Computed values

When Cu4O3 (space group I41/amd) is calculated with LAK (remark: in its own antiferromagnetic order), the total spin moment is 0.00 μB/formula unit.

We ran DFT (r2SCAN) on Y4ZrIn5 (space group P4/mmm) and found that its total magnetic moment per formula unit is 0.00 μB.

When Sc4NiC2 (space group Cmcm) is calculated with DFT (r2SCAN), the magnetic moment per formula unit is 1.60 μB.

We ran DFT (PBE) on titanium(III) nitride (space group P63/mmc) and found that its total magnetic moment is 0.00 μB/formula unit.

When AgTi2TaS6 (space group P3m1) is calculated with r2SCAN+rVV10, the net moment per formula unit is 0.00 μB.

We ran DFT (r2SCAN) on ScRh2Sn (space group I4/mmm) and found that its net magnetic moment per formula unit is 0.00 μB.

We ran r2SCAN+U on NaCo3O4 (space group I-42m) and found that its net magnetic moment per formula unit is 2.0 μB.

When ScInTe3 (space group Cmc21) is calculated with hybrid DFT (HSE06), the net moment is 0.00 μB/formula unit.

When NaTl3 (space group Pm-3m) is calculated with DFT (r2SCAN), the net moment is 0.00 μB/formula unit.

We ran r2SCAN+rVV10 on Li2CoS2 (space group I-4m2) and found that its total spin moment is 1.5 μB per formula unit.

We ran r2SCAN+rVV10 on CsGaSe2 (space group C2/m) and found that its net moment is 0.00 μB per formula unit.

When Co3NiCu8 (space group P-3m1) is calculated with DFT-LDA (remark: other calculations of this phase find no net moment), the total spin moment per formula unit is 4.78 μB.

When Mg11V5O16 (space group R-3m) is calculated with r2SCAN+U, the magnetic moment is 0.00 μB/formula unit.

We ran DFT (r2SCAN) on Ni2ZnGa (space group Fm-3m) and found that its net magnetic moment per formula unit is 0.00 μB.

When LiNiIrO4 (space group P1) is calculated with DFT (r2SCAN), the magnetic moment per formula unit is 0.00 μB.

When Sc2Pd3Sn3 (space group P63/mcm) is calculated with DFT (r2SCAN), the total magnetic moment per formula unit is 0.00 μB.

We ran DFT (r2SCAN) on Y2NiCu (space group Pm-3m) and found that its net moment per formula unit is 0.00 μB.

When CoSb2O3Cl2 (space group P-1) is calculated with r2SCAN+U+rVV10, the net moment is 0.00 μB/formula unit.

When LiV2O4 spinel is calculated with DFT (r2SCAN), the net magnetic moment is 3.00 μB per formula unit.

We ran DFT (r2SCAN) on SrScHf4Pt4Cu2Sn5Sb (space group P3m1) and found that its net magnetic moment per formula unit is 0.00 μB.

We ran r2SCAN+rVV10 on Mo2SeS3 (space group P3m1) and found that its net moment per formula unit is 0.00 μB.

We ran DFT-LDA on Bi4Te2Se (space group R-3m) and found that its net moment per formula unit is 0.00 μB.

When Cs3AuSn4 (space group Imm2) is calculated with DFT (r2SCAN), the net moment is 0.00 μB/formula unit.

When Ba5Ta2O10 (space group Ama2) is calculated with DFT (r2SCAN), the net magnetic moment is 0.00 μB per formula unit.